At the r2SCAN with spin–orbit coupling level, conduction electrons in Na$_{2}$MgAlF$_{7}$ [#74] shows a Seebeck coefficient at 900 K and a carrier concentration of 1e+18 cm⁻³ of -565 uV/K, a Seebeck coefficient at 900 K and a carrier concentration of 1e+19 cm⁻³ of -368 uV/K and a Seebeck coefficient at 900 K and a carrier concentration of 1e+20 cm⁻³ of -181 uV/K.

At the hybrid DFT (HSE06) level, PtSi$_{2}$ [#58] shows a density of states within about 0.2 eV of the Fermi energy of 0.266 states/eV per atom.

At the PET-OMat-S (machine-learned potential) level, a neutral Au-on-Ag antisite defect (Au$_\text{Ag}$) in AuAg [#164] (36-atom cell, Au-rich growth conditions) shows a defect formation enthalpy ΔH$_{f}$ of -0.16 eV.

At the DFT (r2SCAN) level, TaMnRhPt [#47] shows a rigidity modulus of 105 GPa, an E of 272 GPa, a transverse contraction ratio of 0.30, a ρ of 14.9 g/cc, a bulk modulus of elasticity of 225 GPa and a universal anisotropy index A^U of 0.33.

According to DFT (PBEsol), Ge5Si [P-3m1] (remark: doubtful) has a lattice thermal conductivity κ$_{L}$ along c at room temperature of 24.27 W m⁻¹ K⁻¹.

At the DFT (r2SCAN) level, Li$_{4}$RhIrO$_{6}$ [#5] shows a cell volume per atom of 9.0 Å³/atom.

According to DFT (r2SCAN), ordered Sn$_{0.25}$Ge$_{0.25}$Si$_{0.5}$ [#122] (at T = 300 K) has a lattice thermal conductivity along the a axis of 57 W m⁻¹ K⁻¹, a lattice contribution to the b-axis thermal conductivity of 57 W m⁻¹ K⁻¹ and a lattice thermal conductivity κ$_{l}$ in the c direction of 51 W m⁻¹ K⁻¹.

According to DD-RSH-CAM, a Sr-on-Ag antisite defect (Sr$_\text{Ag}$) in SrAgAsO$_{4}$ [#63] has an E(0/+1) - E$_{VBM}$ of 5.01 eV and an E$_{CBM}$ - E(0/+1) of 0.06 eV.